Computed values

| Crystal | Symmetry | Case | Method | Result |
|---|---|---|---|---|
| TaPtSi | Pnma, orthorhombic | (001) biaxial strain, ε = +1.5% | r2SCAN+D3(BJ)-ATM+SOC | density of states N(E) averaged over approximately E_F ± 0.4 eV 0.473 states/eV per atom; strain energy 7.508 meV atom⁻¹; mean in-plane stress σ_∥ (positive = tensile) 5.325 GPa |
| GeSi8C3 | Pmm2, orthorhombic | neutral Si vacancy (VSi) (site 2 of 5), 48-atom simulation cell | r2SCAN | density of states N(E) averaged over approximately E_F ± 0.4 eV 0.159 states/eV per atom |